Simulation summary

Formula	Space group	Functional	Remark	Result
tetragonal intermetallic ScAg₂	I4/mmm	revPBE+D3	-	unit cell volume (6 atoms) 106.5 Å³
CoPdSn2	P-3m1	GGA-PBEsol	-	cell volume V 72.08 Å³; number of atoms in the cell 4
cubic intermetallic MgLa₂Al	Fm3̄m	CHGNet 0.3.0 (machine-learned potential)	-	conventional cell volume 468.7 Å³; number of atoms in the cell 16
orthorhombic intermetallic CoRh₂Ni₃Zn₆	Immm	MACE-MPA-0 (machine-learned potential)	-	unit cell volume (Z = 2) 306.4 Å³
monoclinic intermetallic FePd	C2/m	r²SCAN	-	unit cell volume 330.0 Å³; number of formula units Z 12
orthorhombic SiS₂	Ibam	PBEsol+D3(BJ)	doubtful: it relaxed to a cell whose proportions differ from the given one's by over 8%	unit cell volume (12 atoms) 264.5 Å³
hexagonal intermetallic TiAl	P6̄m2	AM05	-	volume of the unit cell (Z = 1) 32.33 Å³
orthorhombic hafnium vanadium nitride Hf₃V₂N₅	Immm	GGA-PBEsol	-	unit cell volume 208.3 Å³; number of atoms in the cell 20
orthorhombic tin zinc telluride SnZn₄Te₅	Imm2	MACE-MPA-0 (machine-learned potential)	-	conventional cell volume (20 atoms) 655.6 Å³
monoclinic MgNa₂GeO₄	Pc	r²SCAN	-	unit cell volume 213.4 Å³; number of formula units Z 2
orthorhombic tantalum molybdenum oxide Ta₂MoO₈	Cmm2	optB88-vdW	-	cell volume (22 atoms) 306.3 Å³
monoclinic intermetallic NiAgZn₄	C2/m	r²SCAN	-	conventional cell volume (12 atoms) 164.3 Å³
orthorhombic AlB₃N₂P₂	Pmm2	PBE+D3(BJ)	-	unit cell volume 105.7 Å³; number of atoms in the cell 8
monoclinic ordered Sn₀.₅Si₀.₅Se₂	C2	GGA-PBEsol	-	conventional cell volume 733.8 Å³; number of atoms in the cell 24
cubic intermetallic Ba₃Ca	Pm3̄m	BEEF-vdW	-	unit-cell volume 234.1 Å³; number of formula units Z 1
cubic intermetallic DyRh₂In	Fm3̄m	GGA-PBE	-	unit cell volume (16 atoms) 293.0 Å³